Calculated properties

Au₂AgSn₂ (space group P3m1, #156)
functional: DFT-r2SCAN
unit cell volume (5 atoms): 112.1 Å³

Mg₂Ir₂Ge (space group Immm, #71)
functional: DFT-r2SCAN
unit cell volume (Z = 2): 170.4 Å³
volume per atom: 17.04 Å³

Ti₂VC (space group P6₃/mmc, #194)
functional: WC
unit cell volume (Z = 2): 103.8 Å³

NiCu (space group R3̄m, #166)
functional: MEAM (force field)
unit cell volume (hexagonal axes, Z = 6): 136.1 Å³
volume per atom: 11.34 Å³

CaVBO₄ (space group Ccc2, #37)
functional: PBE+U
unit cell volume (Z = 8): 802.5 Å³

Li2MnSnS4 (space group Pc)
functional: r2SCAN+rVV10
unit cell volume (Z = 2): 348.3 Å³

NaCuNi3O8 (space group R-3m)
functional: r2SCAN+U
unit cell volume (hexagonal axes): 463.7 Å³
number of formula units Z: 3

NbP (space group I4₁md, #109)
functional: DFT-r2SCAN
unit cell volume (Z = 4): 127.8 Å³
volume per atom: 15.97 Å³

rock-salt MgO
functional: HSE06+D3
unit cell volume: 71.52 Å³
number of atoms in the cell: 8

Tl₂SeBr₄Cl₂ (space group I4/mmm, #139)
functional: r2SCAN+rVV10
unit cell volume: 519.1 Å³
number of atoms in the cell: 18

Sc₃AsSe₃Te₃ (space group R3m, #160)
functional: r2SCAN+D3(BJ)
unit cell volume (hexagonal axes): 792.0 Å³
number of atoms in the cell: 30

W₂PtAl₅ (space group P4/mmm, #123)
functional: DFT-PBEsol
unit cell volume: 120.0 Å³
number of formula units Z: 1

tetragonal PtS
functional: PET-OMat-S (machine-learned potential)
unit cell volume (Z = 2): 76.08 Å³

Nb₈AlC₄ (space group C2/m, #12)
functional: DFT-r2SCAN
unit cell volume: 372.3 Å³
number of atoms in the cell: 26

orthorhombic LiInS₂
functional: DFT-r2SCAN
unit cell volume: 366.2 Å³
number of atoms in the cell: 16
volume per atom: 22.89 Å³

Mn₃Co₃Ga₂ (space group Pmmm, #47)
functional: DFT-r2SCAN
unit cell volume (Z = 1): 102.1 Å³

La₃RuSn (space group Pm, #6)
functional: DFT-r2SCAN
unit cell volume (Z = 2): 306.4 Å³
volume per atom: 30.64 Å³

La₂RhIr₃ (space group R3̄m, #166)
functional: DFT-r2SCAN
unit cell volume (hexagonal axes): 341.1 Å³
number of formula units Z: 3
volume per atom: 18.95 Å³

SrPtGe₃ (space group Fmm2, #42)
functional: optB86b-vdW
unit cell volume: 419.8 Å³
number of formula units Z: 4
volume per atom: 20.99 Å³

Ga₇NP₆ (space group R3m, #160)
functional: DFT-r2SCAN
unit cell volume (hexagonal axes): 796.3 Å³
number of atoms in the cell: 42
volume per atom: 18.96 Å³

Cd₃ZnTe₃Se (space group R3m, #160)
functional: SevenNet-0 (machine-learned potential)
unit cell volume (hexagonal axes): 789.9 Å³
number of atoms in the cell: 24
volume per atom: 32.91 Å³

TaTi₂Fe₃As₃ (space group Amm2, #38)
functional: DFT-r2SCAN
unit cell volume (Z = 2): 242.4 Å³

Ba2Ca2P2O (space group I4/mmm)
functional: vdW-DF2
unit cell volume: 384.6 Å³
number of atoms in the cell: 14

Ni₂GaAl₂ (space group P3m1, #156)
functional: MACE-MPA-0 (machine-learned potential)
unit cell volume: 69.51 Å³
number of atoms in the cell: 5